{"compound": "η-AuSn4", "space_group": "Ccce", "method": "TM", "conventional cell volume (20 atoms) [Å³]": 490.0, "volume per atom [Å³]": 24.50}
{"compound": "antifluorite Li2S", "space_group": "Fm-3m", "method": "DFT (PBEsol)", "remark": "doubtful", "conventional cell volume [Å³]": 180.5, "number of atoms in the cell": 12, "volume per atom [Å³]": 15.04}
{"compound": "orthorhombic Zn5Ga3Al2As5S5", "space_group": "Pmm2", "method": "r2SCAN meta-GGA", "conventional cell volume [Å³]": 423.4, "number of formula units Z": 1, "volume per atom [Å³]": 21.17}
{"compound": "orthorhombic HfMo3C4 (hafnium molybdenum carbide)", "space_group": "Cmmm", "method": "DFT (PBEsol)", "conventional cell volume (Z = 2) [Å³]": 169.4, "volume per atom [Å³]": 10.58}